According to MACE-MPA-0 (machine-learned potential), CuCo₂Mo (space group I4/mmm) has a unit cell volume of 95.49 Å³ and a number of atoms in the cell of 8.
At the r²SCAN+rVV10 level, Sn₈In₃Rh₉K₃ (space group Pmm2) shows a volume of the conventional unit cell of 541.0 Å³, a number of atoms in the cell of 23 and a volume per atom of 23.52 Å³.
At the PBEsol level, Mg₂EuSb₂ (space group P-3m1) shows a unit cell volume (Z = 1) of 141.7 Å³.
At the MACE-MPA-0 (machine-learned potential) level, TlYOSe (space group Pmm2) shows a unit-cell volume of 120.0 Å³ and a number of atoms in the cell of 4.
According to r2SCAN, Ga₈CoHo₂ (space group P4/mmm) has a volume of the conventional unit cell (Z = 1) of 191.7 Å³.
At the r²SCAN+rVV10 level, Bi₆Sn₂Sr₅ (space group Pbam) shows a unit-cell volume of 938.1 Å³ and a number of formula units Z of 2.
According to r²SCAN+D3(BJ), NbOI₂ (space group C2) has a volume of the unit cell (Z = 4) of 436.4 Å³ and a volume per atom of 27.28 Å³.
According to BEEF-vdW, HgCu₂SiO₄ (space group Pmn2₁) has a volume of the conventional unit cell (16 atoms) of 205.1 Å³ and a volume per atom of 12.82 Å³.
According to PBE, GaInSb₂ (space group P3m1) has a unit cell volume of 134.7 Å³ and a number of formula units Z of 1.
According to r²SCAN+rVV10, RbSbTe₂ (space group R-3m) has a volume of the unit cell (hexagonal axes, Z = 3) of 442.1 Å³.
According to r2SCAN, Fe2Co2Al (space group I4/mmm) has a cell volume V of 115.5 Å³ and a number of atoms in the cell of 10.
According to r2SCAN, Rh2Ir5Pt (space group C222) has a conventional cell volume of 227.0 Å³ and a number of formula units Z of 2.